Simulation summary

## HgZn7Te8 in P3m1
Stillinger-Weber (force field) results
volume of the conventional unit cell: 464.0 Å³
number of formula units Z: 1

## SnZn2S3 in P3m1
GGA-PBEsol results
volume of the conventional unit cell: 136.4 Å³
number of formula units Z: 1

## wurtzite ZnS
r2SCAN meta-GGA results
volume of the conventional unit cell (Z = 2): 78.28 Å³

## Ba2CaCuCr2F14 in C2/c
r2SCAN+U results
volume of the conventional unit cell: 1082 Å³
number of atoms in the cell: 80
volume per atom: 13.52 Å³